Computed values

formula & space group & case & experiment & method & result \\
\hline
Ni$_4$ZrHf$_2$As$_4$ & Pm, No. 6 & - & - & DFT (r2SCAN) & heat capacity at constant volume (50 K) 69 J/(mol K); heat capacity at constant volume (100 K) 169 J/(mol K); heat capacity at constant volume (200 K) 239 J/(mol K); heat capacity at constant volume (298 K) 257 J/(mol K); heat capacity at constant volume (600 K) 270 J/(mol K); heat capacity at constant volume (1000 K) 273 J/(mol K) \\
Rh$_3$FeHf$_4$ & P4/mmm, No. 123 & - & - & DFT (r2SCAN) & energy above the convex hull 43 meV/atom; atomisation energy per atom 6.52 eV per atom; electronic density of states at the Fermi level N(E$_F$) 0.60 per eV per atom; unenhanced Sommerfeld coefficient γ 11.36 mJ/(mol K²); volumetric mass density 13.23 g cm⁻³; formation energy with SOC -0.724 eV per atom \\
In$_4$Rb & I4/mmm, No. 139 & - & - & DFT (r2SCAN) & energy above the convex hull 0.0 meV/atom; atomisation energy per atom 2.31 eV per atom; electronic density of states at the Fermi level N(E$_F$) 0.28 per eV per atom; unenhanced Sommerfeld coefficient γ 3.25 mJ/(mol K²); volumetric mass density 5.84 g cm⁻³ \\
BeO & F-43m & - & BeO (P63mc): heat capacity 25.76 J/(mol K) (300 K) & r2SCAN, quasi-harmonic to first order, at constant pressure, with the electrons' part, if any & heat capacity at constant pressure at 300 K (r2SCAN) 25.6 J/(mol K) \\
W$_2$NbCN$_2$ & Amm2, No. 38 & - & - & PBEsol+DMFT & electronic specific-heat coefficient γ 5.778 mJ/(mol K²) \\
InCuCoSb & Pmn2$_1$, No. 31 & - & - & PBEsol+DMFT & electronic specific-heat coefficient γ 6.716 mJ/(mol K²) \\
SnAu$_3$Sr$_3$ & C2/m, No. 12 & - & - & DFT (r2SCAN) & energy above the convex hull 59 meV/atom; atomisation energy per atom 3.46 eV per atom; electronic density of states at the Fermi level N(E$_F$) 0.49 per eV per atom; unenhanced Sommerfeld coefficient γ 7.98 mJ/(mol K²); volumetric mass density 8.05 g cm⁻³; formation energy with SOC -0.763 eV per atom \\
ZnTiLa$_2$As$_2$O$_2$ & P$\bar{4}$m2, No. 115 & -0.75% uniaxial strain along [100] & - & PBEsol+DMFT & electronic specific-heat coefficient γ 13.024 mJ/(mol K²) \\
RbGdW2O8 & C2/c & - & - & DFT (r2SCAN) & heat capacity at constant volume (50 K) 49 J/(mol K); heat capacity at constant volume (100 K) 110 J/(mol K); heat capacity at constant volume (200 K) 186 J/(mol K); heat capacity at constant volume (298 K) 227 J/(mol K); heat capacity at constant volume (600 K) 275 J/(mol K); heat capacity at constant volume (1000 K) 289 J/(mol K) \\
Cu15Si4 & I-43d & - & - & DFT (r2SCAN) & vibrational entropy at 50 K 55 J/(mol K); vibrational entropy at 100 K 188 J/(mol K); vibrational entropy at 200 K 428 J/(mol K); vibrational entropy at 298 K 597 J/(mol K); vibrational entropy at 600 K 914 J/(mol K); vibrational entropy at 1000 K 1153 J/(mol K) \\
kotoite-type Ni$_3$B$_2$O$_6$ & - & - & - & r2SCAN+U & vibrational entropy at 50 K 4 J/(mol K); vibrational entropy at 100 K 29 J/(mol K); vibrational entropy at 200 K 96 J/(mol K); vibrational entropy at 298 K 158 J/(mol K); vibrational entropy at 600 K 305 J/(mol K); vibrational entropy at 1000 K 431 J/(mol K) \\
Ti4NbC4 & I4/m & - & - & DFT (r2SCAN) & heat capacity at constant volume (50 K) 10.8 J/(mol K); heat capacity at constant volume (100 K) 47.7 J/(mol K); heat capacity at constant volume (200 K) 117.9 J/(mol K); heat capacity at constant volume (298 K) 160.2 J/(mol K); heat capacity at constant volume (600 K) 204.3 J/(mol K); heat capacity at constant volume (1000 K) 216.9 J/(mol K) \\